Computed values

compound; symmetry; functional; result
Pb4 Pt1; Ccce; revTPSS; "unit-cell volume 536.3 Å³; number of atoms in the cell 20; volume per atom 26.81 Å³"
ordered Ta0.5Nb0.5C; Pmmn; TM; unit-cell volume (8 atoms) 88.58 Å³
As1 N1 Ti2; R3m; r²SCAN; "unit-cell volume (hexagonal axes, Z = 3) 153.9 Å³; volume per atom 12.82 Å³"
tetradymite-type Sb2SeTe2; R-3m; optB88-vdW; "unit-cell volume (hexagonal axes) 474.3 Å³; number of atoms in the cell 15"
WMnNi14; P4/mmm; r²SCAN; "unit-cell volume (16 atoms) 175.8 Å³; volume per atom 10.99 Å³"
Cu1 Ni1; P-6m2; LDA; "unit-cell volume 20.76 Å³; number of atoms in the cell 2"
Mn2 P2 Zr1; I4/mmm; BLYP; unit-cell volume (Z = 2) 139.8 Å³
As2 Cu1 Ge1; I-42d; r²SCAN; "unit-cell volume 340.0 Å³; number of atoms in the cell 16"
Cr1 Cs1 O8 Se2; P-3; r²SCAN; "unit-cell volume 196.0 Å³; number of atoms in the cell 12"
ZnO; F-43m; LDA; "unit-cell volume 91.38 Å³; number of atoms in the cell 8"
Al2 In1 P3; Pmn21; PET-OMAD-S (machine-learned potential); "unit-cell volume 263.5 Å³; number of atoms in the cell 12"
K2AuCuSe2; C2/m; PBEsol; unit-cell volume (Z = 2) 369.0 Å³
Al1 Rh2 Ta1; P4/mmm; AM05; "unit-cell volume 56.79 Å³; number of atoms in the cell 4"
Ba2 O6 Se1 Zn1; Fm-3m; MACE-MPA-0 (machine-learned potential); "unit-cell volume 533.8 Å³; number of formula units Z 4"
Cu3 Mo1; P-6m2; r²SCAN; unit-cell volume (4 atoms) 51.29 Å³
Ca1 Ge2 Pd5; Immm; r²SCAN; unit-cell volume (16 atoms) 276.6 Å³